Computed values

In3PAs2 (Imm2) was studied in GFN1-xTB (tight binding), where its cell volume V (12 atoms) equals 330.2 Å³ and its volume per atom equals 27.51 Å³.
Within r2SCANh, Sc3AlO6 (R-3) is found to have a cell volume V (hexagonal axes) of 655.2 Å³ and a number of atoms in the cell of 60.
Within r²SCAN, La2PdHgSb2O2 (P-4m2, #115) is found to have a cell volume V of 177.5 Å³ and a number of atoms in the cell of 8.
TaNb3Ni2 (Fmm2) was studied in r²SCAN, where its cell volume V (24 atoms) equals 373.2 Å³.
Within LDA, ordered Ga0.75Al0.25P0.5As0.5 (Pm, #6) is found to have a cell volume V of 167.7 Å³ and a number of atoms in the cell of 8.
Within r2SCAN+rVV10, SnGe2O6 (P42/mnm, #136) is found to have a cell volume V of 182.3 Å³ and a number of atoms in the cell of 18.
Within r²SCAN, WSi (P4/nmm, #129) is found to have a cell volume V (Z = 2) of 56.08 Å³.
Within HSE06, Au2Ga2SeTe3 (C2) is found to have a cell volume V of 458.3 Å³, a number of formula units Z of 2 and a volume per atom of 28.64 Å³.